Calculated properties

Ni3AgAu2In6 (R-3), +1.5% biaxial strain in the (0001) plane
functional: DFT-PBEsol
lowest zone-center optical phonon frequency (negative if imaginary): 57.90 cm^-1

Cu2In (No. 63), pressure: 2 GPa
functional: DFT-PBEsol
lowest zone-center optical phonon frequency (negative if imaginary): 93.68 cm^-1

VRuPtAu (No. 47), -1.5% (100) biaxial strain
functional: MACE-MPA-0 (machine-learned potential)
lowest zone-center optical phonon frequency (negative if imaginary): 71.14 cm^-1

Zn3Pb3Se5Te (No. 156), fixed Zn3Hg3Se5Te cell
functional: DFT (r2SCAN)
lowest zone-center optical phonon frequency (negative if imaginary): -44.73 cm^-1

Mg2Ga2Se3Te2 (No. 164)
functional: PET-OMAD-S+D3(BJ) (machine-learned potential)
lowest zone-center optical phonon frequency (negative if imaginary): 32.16 cm^-1
mean phonon thermal conductivity κph at a temperature of 300 K: 3.608 W/m-K
lattice contribution to the thermal conductivity normal to the c axis at 300 K: 4.566 W/m-K
c-axis lattice thermal conductivity at 300 K: 1.692 W/m-K
direction-averaged lattice contribution to the thermal conductivity at 300 K with every element isotopically pure: 3.696 W/m-K

CsSrInBr6 (No. 149), fixed CsSrInCl6 cell
functional: DFT (r2SCAN)
lowest zone-center optical phonon frequency (negative if imaginary): -31.07 cm^-1
one-third of the trace of the high-frequency dielectric tensor: 2.949
directionally averaged long-wavelength refractive index: 1.717
double refraction (ne − no): -0.051

GeCu2O4 (No. 70)
functional: hybrid DFT (HSE06)
lowest zone-center optical phonon frequency (negative if imaginary): 117.0 cm^-1

MoMnIrGe (No. 216)
functional: DFT (LDA)
lowest zone-center optical phonon frequency (negative if imaginary): 176.2 cm^-1

CuCd2InSe4 (No. 8), +2% (010) biaxial strain
functional: DFT-PBEsol
lowest zone-center optical phonon frequency (negative if imaginary): 37.53 cm^-1

Mg2H2O3 (No. 164), uniaxial [11-20] strain of -3%
functional: vdW-DF-cx
lowest zone-center optical phonon frequency (negative if imaginary): 160.3 cm^-1

2H-VTe2
functional: DFT (LDA)
lowest zone-center optical phonon frequency (negative if imaginary): 23.70 cm^-1

AlBP2 (No. 160)
functional: DFT (r2SCAN)
lowest zone-center optical phonon frequency (negative if imaginary): 145.6 cm^-1
mean phonon thermal conductivity κph at a temperature of 300 K: 61.79 W/m-K
lattice contribution to the thermal conductivity normal to the c axis at 300 K: 60.21 W/m-K
c-axis lattice thermal conductivity at 300 K: 64.94 W/m-K
direction-averaged lattice contribution to the thermal conductivity at 300 K with every element isotopically pure: 62.66 W/m-K

SnGeSi4 (No. 156), uniaxial [0001] strain of -0.8%
functional: PET-MAD-S 1.6 (machine-learned potential)
lowest zone-center optical phonon frequency (negative if imaginary): 38.30 cm^-1

MoPt3 (I4/mmm)
functional: DFT-PBEsol
lowest zone-center optical phonon frequency (negative if imaginary): 126.8 cm^-1

ordered Mg0.25Zn0.75Te (No. 156)
functional: DFT-PBEsol
lowest zone-center optical phonon frequency (negative if imaginary): 29.15 cm^-1

ScTi5W2Zn4 (I4/mmm)
functional: PET-OMat-S (machine-learned potential)
lowest zone-center optical phonon frequency (negative if imaginary): 79.00 cm^-1